Simulation summary

Compound  Space group  Functional  Remark  Result
Hf<sub>4</sub>AgHg<sub>2</sub>N<sub>2</sub>  P2/m, no. 10  r²SCAN  -  magnetic moment per formula unit 0.00 μB
NbSb  P63/mmc  PBE  -  net moment per formula unit 0.00 μB
GaMo<sub>4</sub>Te<sub>4</sub>Se<sub>4</sub>  F-43m, no. 216  r2SCAN+rVV10  the magnetic order is undecided  magnetic moment 1.00 μB/formula unit
Co<sub>2</sub>TiO<sub>4</sub>  Imma, no. 74  PBE+U  -  total magnetic moment 0.00 μB per formula unit